1. cadmium mercury zinc selenide CdHgZn2Se4 in P-42m, no. 111, neutral Cd_i defect, 32-atom supercell, referenced to the pure elements: PET-OMAD-S (machine-learned potential) formation energy E_f 1.54 eV
2. iridium diphosphide in P2_1/c, no. 14, S_P defect, Wyckoff position 4e (0.34, 0.62, 0.13), at the chemical potential limit most favorable to the defect: r²SCAN with HSE06 band edges (remark: further charges may be stable) defect formation energy at mid-gap 0.55 eV
3. vanadium nickel boride VNiB2 in Pnma, no. 62: DFT-r2SCAN volume per atom 8.6 A^3/atom
4. hcp Ho in P63/mmc: rVV10 (remark: 4f moments left out) Ho spin moment 0.00 μ_B [observed: ordered moment = 9.5 μB (hexagonal, for Ho, neutron diffraction)]
5. amorphous Zr–Y–Si–O–N (25.9 at.% Zr, 10.1 at.% Y, 2.7 at.% Si, 39.2 at.% O and 22.1 at.% N): r²SCAN+rVV10 (remark: a learned potential made the glass) Cahill-Watson-Pohl minimum thermal conductivity at T = 300 K 1.0 W m⁻¹ K⁻¹, Cahill-Pohl minimum thermal conductivity at high temperature 1.2 W m⁻¹ K⁻¹, longitudinal wave velocity 5.74 km/s, shear-wave velocity VS 3.00 km/s
6. titanium cobalt ruthenium silicide TiCoRuSi in F-43m, no. 216: DFT-r2SCAN largest spin magnetic moment in an atom-centered sphere 1.26 μ_B
7. AgSn2Bi intermetallic in P2_1/m, no. 11: DFT-HSE06 (remark: doubtful: it includes the strain energy of another functional's geometry) formation energy per atom 0.12 eV per atom
8. ZrTiCo2 intermetallic in P4_2/mmc, no. 131: PBEsol+DMFT largest paramagnetic-state d-shell local moment at long times 0.544 μ_B, largest instantaneous d-shell magnetic moment 1.626 μ_B, quasiparticle mass enhancement 1.798